Computed values

Compound  Symmetry  Functional  Result
La$_4$Ce$_3$AcN$_8$  No. 166  r2SCAN meta-GGA  formation energy relative to the convex hull 28 meV/atom; cohesive energy per atom 5.88 eV per atom; electronic density of states at the Fermi level N(E$_F$) 0.58 per eV per atom; band-structure Sommerfeld coefficient γ$_{band}$ 21.9 mJ/(mol K²); crystallographic density D$_x$ 7.58 g/cm³; formation energy with SOC -1.543 eV per atom
Ca2Au2Pb  P4/mbm  r2SCAN meta-GGA  formation energy relative to the convex hull 0.0 meV/atom; cohesive energy per atom 3.53 eV per atom; electronic density of states at the Fermi level N(E$_F$) 0.37 per eV per atom; band-structure Sommerfeld coefficient γ$_{band}$ 4.35 mJ/(mol K²); crystallographic density D$_x$ 9.09 g/cm³; formation energy with SOC -0.770 eV per atom
Hf$_5$ZrN$_5$  No. 12  r2SCAN meta-GGA  formation energy relative to the convex hull 49 meV/atom; cohesive energy per atom 7.33 eV per atom; electronic density of states at the Fermi level N(E$_F$) 0.30 per eV per atom; band-structure Sommerfeld coefficient γ$_{band}$ 7.9 mJ/(mol K²); crystallographic density D$_x$ 12.53 g/cm³; formation energy with SOC -1.745 eV per atom
Ta3RhPt2  P4/mmm  r2SCAN meta-GGA  formation energy relative to the convex hull 25 meV/atom; cohesive energy per atom 7.40 eV per atom; electronic density of states at the Fermi level N(E$_F$) 0.63 per eV per atom; band-structure Sommerfeld coefficient γ$_{band}$ 8.94 mJ/(mol K²); crystallographic density D$_x$ 17.98 g/cm³; formation energy with SOC -0.625 eV per atom
Ba$_5$P$_5$Br$_3$  No. 12  r2SCAN+rVV10  formation energy relative to the convex hull 5 meV/atom; cohesive energy per atom 4.21 eV per atom; electronic density of states at the Fermi level N(E$_F$) 0.13 per eV per atom; band-structure Sommerfeld coefficient γ$_{band}$ 4.0 mJ/(mol K²); crystallographic density D$_x$ 4.24 g/cm³
Ag$_4$SF$_2$  No. 10  r2SCAN meta-GGA  formation energy relative to the convex hull 85 meV/atom; cohesive energy per atom 2.97 eV per atom; electronic density of states at the Fermi level N(E$_F$) 0.20 per eV per atom; band-structure Sommerfeld coefficient γ$_{band}$ 3.29 mJ/(mol K²); crystallographic density D$_x$ 6.74 g/cm³
Ta$_2$WB$_2$  No. 127  r2SCAN meta-GGA  formation energy relative to the convex hull 0.0 meV/atom; cohesive energy per atom 7.98 eV per atom; electronic density of states at the Fermi level N(E$_F$) 0.19 per eV per atom; band-structure Sommerfeld coefficient γ$_{band}$ 2.20 mJ/(mol K²); crystallographic density D$_x$ 15.49 g/cm³; formation energy with SOC -0.737 eV per atom
AuGe  No. 194  r2SCAN meta-GGA  formation energy relative to the convex hull 116 meV/atom; cohesive energy per atom 3.54 eV per atom; electronic density of states at the Fermi level N(E$_F$) 0.32 per eV per atom; band-structure Sommerfeld coefficient γ$_{band}$ 1.52 mJ/(mol K²); crystallographic density D$_x$ 11.4 g/cm³; formation energy with SOC 0.101 eV per atom
BaAg$_2$Ga$_5$  No. 71  r2SCAN meta-GGA  formation energy relative to the convex hull 99 meV/atom; cohesive energy per atom 2.97 eV per atom; electronic density of states at the Fermi level N(E$_F$) 0.34 per eV per atom; band-structure Sommerfeld coefficient γ$_{band}$ 6.32 mJ/(mol K²); crystallographic density D$_x$ 6.91 g/cm³
AgHgBr$_4$  No. 12  r2SCAN+rVV10  formation energy relative to the convex hull 32 meV/atom; cohesive energy per atom 2.03 eV per atom; electronic density of states at the Fermi level N(E$_F$) 0.38 per eV per atom; band-structure Sommerfeld coefficient γ$_{band}$ 5.34 mJ/(mol K²); crystallographic density D$_x$ 6.10 g/cm³; formation energy with SOC -0.390 eV per atom
CaCoNiSi2  I-4m2  r2SCAN meta-GGA  formation energy relative to the convex hull 2 meV/atom; cohesive energy per atom 4.76 eV per atom; electronic density of states at the Fermi level N(E$_F$) 0.44 per eV per atom; band-structure Sommerfeld coefficient γ$_{band}$ 5.20 mJ/(mol K²); crystallographic density D$_x$ 4.71 g/cm³
Ti4C2SbAs  P-6m2  r2SCAN meta-GGA  formation energy relative to the convex hull 22 meV/atom; cohesive energy per atom 5.82 eV per atom; electronic density of states at the Fermi level N(E$_F$) 0.55 per eV per atom; band-structure Sommerfeld coefficient γ$_{band}$ 10.24 mJ/(mol K²); crystallographic density D$_x$ 6.08 g/cm³; formation energy with SOC -0.896 eV per atom
Ti2Ni2CuAl5  P4/mbm  r2SCAN meta-GGA  formation energy relative to the convex hull 98 meV/atom; cohesive energy per atom 4.51 eV per atom; electronic density of states at the Fermi level N(E$_F$) 0.33 per eV per atom; band-structure Sommerfeld coefficient γ$_{band}$ 7.8 mJ/(mol K²); crystallographic density D$_x$ 4.82 g/cm³
ordered V$_3$Ga$_{0.5}$Al$_{0.5}$  No. 200  r2SCAN meta-GGA  formation energy relative to the convex hull 62 meV/atom; cohesive energy per atom 4.52 eV per atom; electronic density of states at the Fermi level N(E$_F$) 0.91 per eV per atom; band-structure Sommerfeld coefficient γ$_{band}$ 8.56 mJ/(mol K²); crystallographic density D$_x$ 5.94 g/cm³
In$_2$GaF$_6$  No. 12  r2SCAN meta-GGA  formation energy relative to the convex hull 16 meV/atom; cohesive energy per atom 3.96 eV per atom; electronic density of states at the Fermi level N(E$_F$) 0.05 per eV per atom; band-structure Sommerfeld coefficient γ$_{band}$ 1.17 mJ/(mol K²); crystallographic density D$_x$ 5.30 g/cm³
Sc$_4$Ti$_2$Si$_3$C$_3$  No. 15  r2SCAN meta-GGA  formation energy relative to the convex hull 83 meV/atom; cohesive energy per atom 5.97 eV per atom; electronic density of states at the Fermi level N(E$_F$) 0.52 per eV per atom; band-structure Sommerfeld coefficient γ$_{band}$ 14.6 mJ/(mol K²); crystallographic density D$_x$ 3.63 g/cm³
Fe2Al  Cmcm  r2SCAN meta-GGA  formation energy relative to the convex hull 44 meV/atom; cohesive energy per atom 4.49 eV per atom; electronic density of states at the Fermi level N(E$_F$) 0.45 per eV per atom; band-structure Sommerfeld coefficient γ$_{band}$ 3.18 mJ/(mol K²); crystallographic density D$_x$ 6.18 g/cm³
Ti$_6$NbCo$_5$  No. 71  r2SCAN meta-GGA  formation energy relative to the convex hull 63 meV/atom; cohesive energy per atom 5.12 eV per atom; electronic density of states at the Fermi level N(E$_F$) 0.48 per eV per atom; band-structure Sommerfeld coefficient γ$_{band}$ 13.7 mJ/(mol K²); crystallographic density D$_x$ 6.73 g/cm³
Ta$_2$V$_3$Si  No. 194  r2SCAN meta-GGA  formation energy relative to the convex hull 36 meV/atom; cohesive energy per atom 6.14 eV per atom; electronic density of states at the Fermi level N(E$_F$) 0.90 per eV per atom; band-structure Sommerfeld coefficient γ$_{band}$ 12.78 mJ/(mol K²); crystallographic density D$_x$ 10.32 g/cm³; formation energy with SOC -0.377 eV per atom
ScRuAuZn  No. 47  r2SCAN meta-GGA  formation energy relative to the convex hull 39 meV/atom; cohesive energy per atom 4.31 eV per atom; electronic density of states at the Fermi level N(E$_F$) 0.22 per eV per atom; band-structure Sommerfeld coefficient γ$_{band}$ 2.04 mJ/(mol K²); crystallographic density D$_x$ 10.8 g/cm³; formation energy with SOC -0.525 eV per atom
LaMg$_2$Bi$_2$  No. 63  r2SCAN+rVV10  formation energy relative to the convex hull 78 meV/atom; cohesive energy per atom 3.20 eV per atom; electronic density of states at the Fermi level N(E$_F$) 0.29 per eV per atom; band-structure Sommerfeld coefficient γ$_{band}$ 3.40 mJ/(mol K²); crystallographic density D$_x$ 7.11 g/cm³; formation energy with SOC -0.595 eV per atom
Hf3ZrN4  Pm-3m  r2SCAN meta-GGA  formation energy relative to the convex hull 51 meV/atom; cohesive energy per atom 7.38 eV per atom; electronic density of states at the Fermi level N(E$_F$) 0.31 per eV per atom; band-structure Sommerfeld coefficient γ$_{band}$ 5.84 mJ/(mol K²); crystallographic density D$_x$ 12.11 g/cm³; formation energy with SOC -1.888 eV per atom
Y$_3$RhIr$_2$InSn$_2$  No. 38  r2SCAN meta-GGA  formation energy relative to the convex hull 4 meV/atom; cohesive energy per atom 5.44 eV per atom; electronic density of states at the Fermi level N(E$_F$) 0.77 per eV per atom; band-structure Sommerfeld coefficient γ$_{band}$ 16.29 mJ/(mol K²); crystallographic density D$_x$ 9.70 g/cm³; formation energy with SOC -0.883 eV per atom
Sn$_2$GeSe$_3$  No. 71  r2SCAN+rVV10  formation energy relative to the convex hull 67 meV/atom; cohesive energy per atom 3.52 eV per atom; electronic density of states at the Fermi level N(E$_F$) 0.017 per eV per atom; band-structure Sommerfeld coefficient γ$_{band}$ 0.24 mJ/(mol K²); crystallographic density D$_x$ 6.02 g/cm³; formation energy with SOC -0.325 eV per atom
BaLaTe2  R-3m  r2SCAN+rVV10  formation energy relative to the convex hull 28 meV/atom; cohesive energy per atom 4.82 eV per atom; electronic density of states at the Fermi level N(E$_F$) 0.51 per eV per atom; band-structure Sommerfeld coefficient γ$_{band}$ 4.76 mJ/(mol K²); crystallographic density D$_x$ 5.86 g/cm³; formation energy with SOC -1.944 eV per atom
SrAu$_2$Al$_4$  No. 62  r2SCAN meta-GGA  formation energy relative to the convex hull 9 meV/atom; cohesive energy per atom 3.85 eV per atom; electronic density of states at the Fermi level N(E$_F$) 0.28 per eV per atom; band-structure Sommerfeld coefficient γ$_{band}$ 4.69 mJ/(mol K²); crystallographic density D$_x$ 7.00 g/cm³; formation energy with SOC -0.589 eV per atom
Ac$_2$SI$_2$  No. 166  r2SCAN+rVV10  formation energy relative to the convex hull 0.0 meV/atom; cohesive energy per atom 4.67 eV per atom; electronic density of states at the Fermi level N(E$_F$) 0.26 per eV per atom; band-structure Sommerfeld coefficient γ$_{band}$ 3.05 mJ/(mol K²); crystallographic density D$_x$ 6.63 g/cm³; formation energy with SOC -1.917 eV per atom
ordered Ta$_{0.5}$Nb$_{0.5}$Mo  No. 123  r2SCAN meta-GGA  formation energy relative to the convex hull 1 meV/atom; cohesive energy per atom 6.58 eV per atom; electronic density of states at the Fermi level N(E$_F$) 0.55 per eV per atom; band-structure Sommerfeld coefficient γ$_{band}$ 2.60 mJ/(mol K²); crystallographic density D$_x$ 11.61 g/cm³; formation energy with SOC -0.168 eV per atom
Y$_3$Mg$_9$Pd$_2$  No. 71  r2SCAN meta-GGA  formation energy relative to the convex hull 94 meV/atom; cohesive energy per atom 2.81 eV per atom; electronic density of states at the Fermi level N(E$_F$) 0.77 per eV per atom; band-structure Sommerfeld coefficient γ$_{band}$ 25.5 mJ/(mol K²); crystallographic density D$_x$ 3.61 g/cm³
La$_2$NiZn  No. 11  r2SCAN meta-GGA  formation energy relative to the convex hull 19 meV/atom; cohesive energy per atom 3.78 eV per atom; electronic density of states at the Fermi level N(E$_F$) 0.69 per eV per atom; band-structure Sommerfeld coefficient γ$_{band}$ 6.52 mJ/(mol K²); crystallographic density D$_x$ 6.57 g/cm³
Cu$_2$CoBr$_5$  No. 8  r2SCAN+U+rVV10  formation energy relative to the convex hull 105 meV/atom; electronic density of states at the Fermi level N(E$_F$) 0.37 per eV per atom; band-structure Sommerfeld coefficient γ$_{band}$ 6.96 mJ/(mol K²); crystallographic density D$_x$ 4.23 g/cm³
Ti$_2$CF$_2$  No. 164  r2SCAN+rVV10  formation energy relative to the convex hull 0.0 meV/atom; cohesive energy per atom 6.30 eV per atom; electronic density of states at the Fermi level N(E$_F$) 0.39 per eV per atom; band-structure Sommerfeld coefficient γ$_{band}$ 4.65 mJ/(mol K²); crystallographic density D$_x$ 4.36 g/cm³